First-principles data

ZnSe(110)/V interface | r2SCAN | interface energy 0.59 J/m²
Si(111)/Lu$_{3}$Si$_{5}$ interface, with As segregation | r2SCAN | interface energy 0.25 J/m²
AlGaN$_{2}$(000-1)/LaPt$_{2}$ interface | r2SCAN | interface energy 1.50 J/m²
Ge(100)/Sc$_{2}$Sb interface | r2SCAN | interface energy -0.39 J/m²
ZnSe(001)/TaIr$_{3}$ interface | r2SCAN | interface energy 1.71 J/m²
Ga$_{2}$AsP(110)/Eu interface | r2SCAN | interface energy -2.34 J/m²
O-terminated diamond(111)/NiSb interface | r2SCAN | interface energy -1.32 J/m²
3C-SiC(110)/LaH$_{2}$ interface | r2SCAN | interface energy 1.50 J/m²
ZnO(10-10)/Ni$_{2}$P interface | r2SCAN | interface energy 1.35 J/m²
Ga$_{2}$AsP(110)/ScGa$_{2}$ interface | r2SCAN | interface energy 0.47 J/m²
GaN(10-10)/Mg$_{2}$Cu interface | r2SCAN | interface energy 0.73 J/m²
PdGa on InAlAs2(001) | r2SCAN | interface energy 1.05 J/m²
SiGe(100)/WSi$_{2}$ interface | r2SCAN | interface energy 1.67 J/m²
Zr3In on GaN(000-1) | r2SCAN | interface energy -0.07 J/m²
ZnS(001)/NbPt$_{2}$ interface | r2SCAN | interface energy 1.34 J/m²
BP(001)/ScCu$_{2}$Ga interface | r2SCAN | interface energy 0.70 J/m²
InAlAs$_{2}$(110)/ZrSi interface | r2SCAN | interface energy 0.87 J/m²
O-terminated diamond(111)/Ni$_{3}$Si interface | r2SCAN | interface energy -1.33 J/m²
SiGe(110)/TiRh$_{3}$ interface | r2SCAN | interface energy -0.86 J/m²
Si(110)/YRh$_{2}$ interface | r2SCAN | interface energy -0.94 J/m²
InGaAs$_{2}$(110)/Hf interface | r2SCAN | interface energy -0.85 J/m²
AlGaN$_{2}$(0001)/ScNiSi interface | r2SCAN | interface energy 0.43 J/m²
SiGe(100)/Mg$_{5}$Ga$_{2}$ interface | r2SCAN | interface energy 0.61 J/m²
Pd2B on BAs(110) | r2SCAN | interface energy 1.26 J/m²